First-principles data

As33Ge35Se32 glass by r2SCAN+rVV10 (remark: a learned potential made the glass) -> vibrational entropy at 300 K 4.61 k_B per atom, zero-point energy 28.3 meV/atom
LaCe3O4Se3 [Amm2, #38] by DFT (r2SCAN) -> energy above hull 44 meV/atom, cohesive energy 6.23 eV/atom, states at Fermi level 0.19 per eV per atom, unenhanced Sommerfeld coefficient 5.0 mJ/(mol K²), density 6.31 g/cm³
Y2CoGa [Amm2] by DFT (r2SCAN) -> energy above hull 106 meV/atom, cohesive energy 4.30 eV/atom, states at Fermi level 0.95 per eV per atom, unenhanced Sommerfeld coefficient 9.00 mJ/(mol K²), density 5.71 g/cm³
Nb12SeS3 [Fm-3, #202] by PBEsol+DMFT -> electronic heat capacity coefficient γ 29.36 mJ/(mol K²)